Computed values

| compound | symmetry | theory | result |
|---|---|---|---|
| hexagonal NaCaCd3Tl | P6_3mc | r2SCAN meta-GGA | unit cell volume 305.3 Å³; number of atoms in the cell 12; volume per atom 25.44 Å³ |
| monoclinic CoPt3Ge2Si2 | Pm | r2SCAN meta-GGA | unit cell volume (Z = 1) 118.1 Å³; volume per atom 14.77 Å³ |
| rhombohedral MgGa2GeO6 | R3 | r2SCAN meta-GGA | unit cell volume (hexagonal axes, 30 atoms) 288.3 Å³; volume per atom 9.610 Å³ |
| monoclinic PtTeBr2 | P2_1/m | rev-vdW-DF2 | unit cell volume (Z = 2) 233.4 Å³ |
| monoclinic KCuScF6 | C2 | r2SCAN meta-GGA | unit cell volume 288.5 Å³; number of formula units Z 2 |
| cubic Ce4Tc7Ge6 | Im-3m | DFT (PBEsol) | unit cell volume (34 atoms) 586.8 Å³ |
| monoclinic Ti3B8O6N8 | P2_1 | r2SCAN meta-GGA | unit cell volume (50 atoms) 506.5 Å³ |
| orthorhombic TaMo2ReSe8 | Pmm2 | r2SCAN+D3(BJ) | unit cell volume 246.3 Å³; number of atoms in the cell 12; volume per atom 20.52 Å³ |
| monoclinic Ba2Sr2PdAu2 | C2/m | r2SCAN meta-GGA | unit cell volume (14 atoms) 510.6 Å³ |
| trigonal Pt5Ni2Ge4 | P3m1 | MACE-MPA-0 (machine-learned potential) | unit cell volume 172.7 Å³; number of atoms in the cell 11 |
| tetragonal Sr2HfS4 | I4/mmm | r2SCAN+rVV10 | unit cell volume (14 atoms) 357.7 Å³ |
| C8H10BrNO | P-1 | r2SCAN+D3(BJ)-ATM | unit cell volume 403.5 Å³; number of atoms in the cell 42 |